DFT results

the strontium hafnium phosphide SrHfP₂ in R3̄m, #166 was studied in derived from the RPA on formation and cohesion (on r2SCAN's orbitals), where its gravimetric heat of formation (RPA, exothermic positive) equals 1.556 kJ/g.